crystal & space group & system & theory & remark & result \\
\hline
HgZn$_2$Pb$_3$Te$_6$ & C2/m, monoclinic & on the lattice of Pb3Sn2HgTe6 & MACE-MPA-0 (machine-learned potential) & - & lowest optical-branch frequency at the BZ center (negative for an imaginary mode) 16.77 1/cm \\
Li2BaP2O7 & C2/c & - & r²SCAN & - & elastic stiffness constant C$_{44}$ 46.6 GPa; elastic stiffness constant C$_{55}$ 38.9 GPa; elastic stiffness constant C$_{66}$ 37.4 GPa; elastic stiffness constant C$_{15}$ -1.9 GPa; elastic stiffness constant C$_{25}$ 1.6 GPa; elastic stiffness constant C$_{35}$ 1.2 GPa \\
TiNiCu$_2$O$_4$ & C2/m, monoclinic & - & r2SCAN+U & - & net spin moment 0.00 μ_B/atom \\
B2Al3N4P & I-4m2 & - & LAK & - & atomic volume 9.9 A^3/atom \\
Al$_2$AsO$_7$H$_3$ & C2/m, monoclinic & - & r2SCAN with spin–orbit coupling & - & band gap E$_g$ including spin-orbit coupling (r2SCAN) 5.09 eV \\
Y3PdGa3 & C2/m & - & r²SCAN & - & distance between the nearest palladium and gallium atoms 2.53 Å; nearest-neighbour Ga–Ga distance 2.58 Å; distance between the nearest yttrium and gallium atoms 3.04 Å \\
Na3CuAs3 & C2/m & - & r²SCAN & - & V$_{zz}$(Cu) 1.22 ×10²¹ V/m²; quadrupole asymmetry parameter for copper 0.86; magnitude of the Cu quadrupole coupling constant 6.47 MHz; highest ν$_{NQR}$(Cu) 3.62 MHz \\
Ta$_4$CuTe$_4$Se$_4$ & F$\bar{4}$3m, cubic & - & r²SCAN & metallic, and in good metals electrons carry most of the heat & ratio of bulk modulus to shear modulus 3.72; longitudinal speed of sound 3.29 km/s; sound velocity v$_T$ (shear mode) 1.46 km/s; average acoustic velocity 1.65 km/s; T$_D$ 169 K; amorphous limit of the lattice thermal conductivity 0.41 W m⁻¹ K⁻¹ \\
akimotoite (MgSiO3) & R-3 & -3% biaxial strain in the (11-20) plane & r²SCAN & - & median optical excitation energy 14.80 eV; strain energy 24.16 meV atom⁻¹; mean in-plane stress (negative in compression) -15.02 GPa \\
In$_{0.208}$La$_{1.792}$O$_3$ & Ia$\bar{3}$, cubic & configurationally random alloy & r²SCAN & - & mean first-shell distance R for In–O pairs 2.31 Å; mean first-shell distance R for La–O pairs 2.44 Å \\
BaSrZn2F8 & I-4 & at 300 K & r²SCAN & - & lattice thermal conductivity along the a axis within a single 100 nm grain 1.2 W m⁻¹ K⁻¹; κ$_L$ along b in a single 100 nm grain 1.2 W m⁻¹ K⁻¹; κ$_L$ ∥ c (within one 100 nm grain) 1.0 W m⁻¹ K⁻¹ \\
PtSiS & P2$_1$3, cubic & - & r²SCAN & - & E above hull 36 meV atom⁻¹; crystal binding energy relative to isolated atoms 5.23 eV/atom; density 8.65 g/cc; spin-orbit-corrected formation energy per atom -0.781 eV/atom \\
Rh$_2$Na$_2$GeS$_6$ & C2/m, monoclinic & - & r²SCAN & - & calculated energy band gap 1.89 eV \\
ErCeTe$_3$ & Cmcm, orthorhombic & - & HSE06 & 4f levels left out & calculated energy band gap 0.48 eV \\
Cs$_2$GeSe$_4$ & C2/m, monoclinic & Rb incorporated on the Cs sublattice (site 2 of 2), 1 in 12 & PBEsol+D3(BJ) & doubtful: it includes the strain energy of another functional's geometry & substitutional energy 0.18 eV \\
YNaGe$_2$Br$_8$ & P$\bar{1}$, triclinic & - & HSE06 & - & calculated energy band gap 3.55 eV \\
B2 CoTi & Pm$\bar{3}$m, cubic & - & r²SCAN & - & r2SCAN work of adhesion to Cu(001) 3.32 J m-2; interfacial energy with Cu(001) (r2SCAN) 0.72 J m-2; wetting ratio W$_{ad}$/2γ with Cu(001) (r²SCAN) 0.951 \\
MnAl10 & Fd-3m & (100) surface, ending in 4 Al over Al and, on the other side, ending in 2 Al over 4 Al & r²SCAN & - & average surface energy 0.98 J m-2; isotropic part of the mean tensile surface stress 2.4 N/m \\
Sc$_2$NiNa$_3$O$_6$ & C2/m, monoclinic & - & r2SCAN+U & - & electron band mass 22.00 m₀ \\
CsTlCu$_{2}$I$_{4}$ & I222, #23 & - & r2SCAN+rVV10 & - & E above hull 100 meV atom⁻¹; crystal binding energy relative to isolated atoms 2.79 eV/atom; density 5.18 g/cc; spin-orbit-corrected formation energy per atom -0.603 eV/atom \\
Pm6ZnSe4 & Cmcm & - & r2SCAN+rVV10 & 4f moments left out; the magnetic order is undecided & max. atomic moment 0.08 Bohr magnetons; J$_s$ 0.03 T; absolute value of the spin polarization at E$_F$ 1 % \\
Al$_3$BC$_3$ & R3c, rhombohedral & - & r²SCAN & - & net spin moment 0.00 μ_B/atom \\
P63/mmc C(0001) on I222 Ag2BaSnSe4(010) & - & - & r2SCAN+rVV10 & this method failed a lab check: work of separation & W$_{sep}$ 0.201 J m-2 \\
NiNbTe & P3m1 & on the lattice of NiSbTe & BEEF-vdW & - & net spin moment 0.33 μ_B/atom \\